Computed values

monoclinic Cs2Ac2ZrSe6 in C2/m, No. 12, antisite Zr on the Ac sublattice; r2SCAN+rVV10 with HSE06 band edges (remark: further charges may be stable); zero-phonon transition energy for hole capture by the q = 0 defect: 2.20 eV; relaxation energy E_rel (hole capture, initial charge 0): 0.32 eV; average phonon energy ⟨ħω⟩ for hole trapping at a defect of charge 0: 22 meV; Huang–Rhys factor S (lower bound, hole capture, q = 0): 14.6; crossing-point barrier for nonradiative multiphonon hole capture by the center in charge state 0: 2.75 eV; emission peak energy for radiative hole capture in charge state 0: 1.88 eV
orthorhombic SrZnO2 in Pnma, No. 62, N incorporated on the O sublattice, Wyck. 4c, x/a = 0.26, y/b = 0.25, z/c = 0.46; r2SCAN with HSE06 band edges; zero-phonon transition energy for hole capture by the q = -1 defect: 2.12 eV; relaxation energy E_rel (hole capture, initial charge -1): 0.75 eV; average phonon energy ⟨ħω⟩ for hole trapping at a defect of charge -1: 46 meV; Huang–Rhys factor S (lower bound, hole capture, q = -1): 16.4; crossing-point barrier for nonradiative multiphonon hole capture by the center in charge state -1: 0.62 eV; emission peak energy for radiative hole capture in charge state -1: 1.36 eV
AcBi3S6 in P21/m, Mn on Bi's site, site 2e at 0.34 0.25 0.9; r2SCAN+rVV10 with HSE06 band edges (remark: further charges may be stable); zero-phonon line energy E_ZPL for capture of an electron by the defect with charge 0: 1.23 eV; structural relaxation energy after a defect of charge 0 captures an electron: 0.50 eV; mean phonon energy ħω for electron capture at q = 0: 28 meV; lower limit of the Huang-Rhys parameter for electron capture at q = 0: 17.7; classical electron capture barrier ΔEb (initial charge 0): 0.27 eV; PL peak position for radiative electron capture by the 0 charge state: 0.74 eV
hexagonal LiMg4Os2H13 in P63/mmc, No. 194, native Os interstitial; r2SCAN with HSE06 band edges (remark: further charges may be stable); zero-phonon line energy E_ZPL for capture of an electron by the defect with charge +1: 2.35 eV; structural relaxation energy after a defect of charge +1 captures an electron: 1.78 eV; mean phonon energy ħω for electron capture at q = +1: 35 meV; classical electron capture barrier ΔEb (initial charge +1): 0.05 eV